Cs2CdU3O12 in R-3m
functional: DFT-HSE06
calculated bandgap E_g for a single spin orientation: 4.03 eV

Sc2TaRu3 (110) in Cmmm, Sc termination above Ru and Sc
functional: DFT-r2SCAN
workfunction: 3.3 eV